First-principles data

We ran DFT (r2SCAN) on BaCoRuP₂ [I4̄m2] and found that its unit cell volume is 188.3 Å³ and its number of atoms in the cell is 10.
When cubic GeTe [Fm-3m] is calculated with r2SCAN+rVV10, the volume of the unit cell is 210.1 Å³, the number of formula units Z is 4 and the volume per atom is 26.26 Å³.